First-principles data

[DFT-PBE] Au1 F8 Sn1 [C2/m]: largest site-resolved magnetic moment = 0.41 μB, saturation magnetisation μ_0M_s = 0.00 T, E(lowest non-FM order) − E(FM) = -11 meV per magnetic atom
[DFT-PBE] bcc potassium metal: near-Fermi-level density of states (DOS, window half-width ≈ 0.2 eV) = 0.726 states/eV per atom, avg. Fermi velocity vF = 8.467 10⁵ m/s
[DFT (r2SCAN)] K2(NH2)Br [Cmm2]: magnetization M = 0.00 Bohr magnetons per atom
[spline MEAM (force field)] alpha-Ti [P63/mmc], -2.4% biaxial strain in the (0001) plane: minimum optical phonon frequency ω_min at the Γ point (imaginary modes negative) = 126.1 cm-1